Q: What does HSE06 give for Ta2Al (P-62m)?
A: The conventional cell volume (Z = 2) is 104.4 Å³.

Q: What does r2SCAN+D3(BJ) give for Re4Se5S3 (Cm, #8)?
A: The cell volume is 472.4 Å³ and the number of formula units Z is 2.

Q: What does r²SCAN give for Cu7RhNi4 (P-1, #2)?
A: The unit cell volume is 136.2 Å³ and the number of atoms in the cell is 12.

Q: What does PBEsol give for Nb4LiNa3O12 (C2, #5)?
A: The unit cell volume is 538.7 Å³ and the number of atoms in the cell is 40.

Q: What does LDA give for ZrSi (Cmcm, #63)?
A: The unit cell volume (8 atoms) is 157.3 Å³.

Q: What does rigid-ion Morse (force field) give for SnO2 (P6_422, #181)?
A: The cell volume is 216.3 Å³ and the number of formula units Z is 3.

Task: estimate the LDA result for hexagonal K3Sb.
Answer: volume of the unit cell 309.7 Å³, number of atoms in the cell 8 and volume per atom 38.72 Å³

Q: What does r²SCAN give for Be13Si2P6 (I-43m, #217)?
A: The unit-cell volume (84 atoms) is 1085 Å³ and the volume per atom is 12.92 Å³.

Q: What does MACE-MPA-0 (machine-learned potential) give for Ga8P7As (R3, #146)?
A: The volume of the conventional unit cell (hexagonal axes, 48 atoms) is 950.0 Å³.

Task: estimate the SevenNet-0 (machine-learned potential) result for ScGe2BiO6 (Amm2, #38).
Answer: unit cell volume (Z = 2) 306.1 Å³

Q: What does PBE+U give for CrZnLiF6 (P-31c, #163)?
A: The conventional cell volume is 201.1 Å³, the number of formula units Z is 2 and the volume per atom is 11.17 Å³.

Task: estimate the r²SCAN result for Hf3GeC2 (Cmcm, #63).
Answer: unit cell volume (24 atoms) 352.1 Å³ and volume per atom 14.67 Å³